DFT (r2SCAN) run on BaHf₂S₄ [No. 10] finished: least plasma energy over polarisations = 1.45 eV, share of sunlight that a flat surface absorbs = 60 %, plasmonic quality −ε1/ε2 at 633 nm = 0.00, reflectance at 633 nm = 19 %, transmittance of daylight through a film 10 nm thick = 78 %, contrast of the reflectance between polarisations at 633 nm = 17 points